Computed values

Zr4C2AsS [P-6m2, #187] / r2SCAN / small-sphere absorption in water over the 400–700 nm range 17 μm²/μm³ / small-sphere absorption in water over the 700–1350 nm range 5.8 μm²/μm³